DFT results

Compound	Symmetry	Case	Theory	Remark	Result
SrMg2S3	P-3m1	Li on Mg's site	r2SCAN with HSE06 band edges	further charges may be stable	zero phonon line (electron capture at charge 0) 3.05 eV; relaxation energy (electron capture at charge 0) 0.75 eV; mean phonon energy (electron capture at charge 0) 34 meV; lower bound on the Huang Rhys factor (electron capture at charge 0) 22.0; classical barrier to nonradiative capture (electron capture at charge 0) 1.76 eV; emission peak if radiative (electron capture at charge 0) 2.30 eV
GeSb	C2/m	at 300 K	r2SCAN+rVV10	-	lattice thermal conductivity (a) 3.5 W/(m K); lattice thermal conductivity (b) 13 W/(m K); lattice thermal conductivity (c) 4.3 W/(m K)